When rhombohedral Ce1 Ho3 Na4 S8 (R-3m) is calculated with HSE06 hybrid DFT (remark: 4f levels left out), the calculated band gap is 2.77 eV.
When tetragonal Li1 Te2 Y1 (I41/amd) is calculated with r2SCAN meta-GGA, the calculated band gap is 1.30 eV.
When C15 NbCr2 (under uniaxial strain of -2.4% in the [110] direction) is calculated with DFT (PBEsol), the calculated band gap is 0.00 eV.
We ran r2SCAN meta-GGA on monoclinic Au2 Ge4 Y3 (C2/m) and found that its calculated band gap is 0.00 eV.
We ran HSE06 hybrid DFT on monoclinic Nd1 Pd1 Sc1 Te3 (P21/m) (remark: 4f levels left out) and found that its calculated band gap is 0.00 eV.
When rhombohedral B2 In1 O6 Y1 (R-3) is calculated with HSE06 hybrid DFT, the calculated band gap is 5.83 eV.
We ran GW (G0W0@PBEsol) on orthorhombic Br1 In1 O1 (Pmmn) (keeping the TlOBr lattice) and found that its calculated band gap is 3.34 eV.
When orthorhombic Gd1 K1 Mg1 Te3 (Cmcm) is calculated with HSE06 hybrid DFT, the calculated band gap is 2.33 eV.
When monoclinic Ag2 F3 (C2/c) is calculated with HSE06 hybrid DFT, the calculated band gap is 2.26 eV.
When Y4Al4O11 (P1) is calculated with HSE06 hybrid DFT, the calculated band gap is 2.76 eV.
When Rb2AgPSe4 (P-1) is calculated with HSE06 hybrid DFT, the calculated band gap is 2.34 eV.
When tetragonal O5 Ti4 (I4/m) ((001)-plane biaxial strain: +2%, cell clamped out of plane) is calculated with HSE06 hybrid DFT, the calculated band gap is 0.00 eV.